formula & space group & system & method & strain perpendicular to the (11$\bar{2}$0) plane [%] \\
\hline
Ta$_{2}$W$_{9}$Mo & #164 & -1.6% biaxial strain in the (11-20) plane & r2SCAN meta-GGA & 1.401 \\